[r²SCAN+rVV10] Ni(IO3)2·4H2O [P21/c]: main component Vzz of the EFG tensor at Ni = -3.47 ×10²¹ V/m², η of the EFG at Ni = 0.78, Ni quadrupolar coupling constant CQ (absolute value) = 13.6 MHz, position of the highest-frequency peak in the nickel NQR spectrum = 7.46 MHz, main component Vzz of the EFG tensor at I = -55.1 ×10²¹ V/m², η of the EFG at I = 0.10
[r²SCAN+SOC] PbRbPS4 [P212121], hole-type charge carriers: (S²σ/τ)_max at T = 300 K = 13 ×10¹⁰ W/(m K² s), (S²σ/τ)_max at T = 600 K = 21 ×10¹⁰ W/(m K² s), (S²σ/τ)_max at T = 900 K = 25 ×10¹⁰ W/(m K² s)
[r2SCAN] IrTi5 [Cmmm]: bulk modulus K = 137 GPa
[r2SCAN] LaPt4Ge12 [Im-3]: formation energy = -0.4 eV atom⁻¹
[r2SCAN] Mg2CdIO6 [R3]: density-of-states mass of conduction electrons = 1.0 mₑ, effective density of states at the conduction band edge at 300 K = 2.6e+19 cm⁻³, energy difference from the first conduction band to the next with the same spin = 2.80 eV, valence-band hole effective mass = 8.5 mₑ, m*_DOS,h = 17 mₑ, NV (300 K) = 1.8e+21 cm⁻³
[PBEsol] CuPd2Zr [I4/mmm], on the lattice of ZrPd2Au: phonon-limited basal-plane resistivity at 300 K = 12.79 μΩ·cm, phonon-limited resistivity along the c axis at 300 K = 14.59 μΩ·cm, electron-phonon coupling strength λ = 0.205, electron mean free path at 300 K = 11.56 nm
[r2SCAN] CuFr2F6 [I4/mmm]: energy above the convex hull = 0.0 meV atom⁻¹, ρ = 5.44 g/cm3, E_form (SOC) = -2.181 eV atom⁻¹
[r2SCAN] BaMgBiH [P4/nmm]: volume per atom = 27 Å³ per atom
[r2SCAN] CeB2C [R-3m]: shear modulus μ = 125 GPa, Young's modulus = 296 GPa
[r2SCAN] Pd3Pt3Ga2 [Pmmm]: interband part of Im ε(ω) at a photon energy of 0.5 eV = 32, interband part of Im ε(ω) at a photon energy of 0.75 eV = 31, interband part of Im ε(ω) at a photon energy of 1 eV = 29, interband part of Im ε(ω) at a photon energy of 1.25 eV = 24, interband part of Im ε(ω) at a photon energy of 1.5 eV = 27, interband part of Im ε(ω) at a photon energy of 2 eV = 38
[r2SCAN] InMn4Hf [F-43m]: Mn quadrupolar coupling constant CQ (absolute value) = 36.4 MHz, position of the highest-frequency peak in the manganese NQR spectrum = 10.3 MHz, main component Vzz of the EFG tensor at In = -1.15 ×10²¹ V/m², η of the EFG at In = 0.00, In quadrupolar coupling constant CQ (absolute value) = 21.5 MHz, position of the highest-frequency peak in the indium NQR spectrum = 3.58 MHz
[HSE06] diamond-cubic Ge, pair made of C at a substitutional site and Bi at a substitutional site: total magnetic moment in charge state +1 = 0 μ_B, total magnetic moment in charge state 0 = 1 μ_B, total magnetic moment in charge state -1 = 0 μ_B